DFT results

Within DFT-r2SCAN, Ti₄CN₃ (space group Pm3̄m) (at 600 kelvin) is found to have a cubic anharmonic force as a percentage of the harmonic force at classical thermal displacements of 15, a Γ_4ph as a percentage of Γ_total for heat-carrying phonons of 9 and a tunnelling contribution as a percentage of thermal conductivity of 3.
Within r2SCAN+U, a (111)-oriented WTaO₄ surface (space group Cmmm) (terminated by 2 O, with TaW beneath) is found to have a site-projected magnetic moment of the outermost W atoms of 1.33 μ_B.
Within DFT-HSE06, a neutral vacancy on the Hf sublattice (v_{Hf}) (14-fold site) in VHf₆Sb₂ (space group P31m) (27-atom host supercell) is found to have a DOS within ~0.4 eV of EF of 0.518 states/eV per atom.
Within DFT-r2SCAN, Sr4La5C18 (space group C2/c) is found to have a smallest eigenvalue of the plasma frequency tensor of 0.63 eV, a median-to-maximum ratio of the plasma frequencies along the three principal axes of 0.95, a fraction of incident solar radiation absorbed by a flat surface of 57 %, a light transmittance τv of a layer of thickness 10 nm under daylight illumination of 90 %, a plasmonic quality factor −ε1/ε2 at 633 nm of 0.61 and a R at 633 nm of 40 %.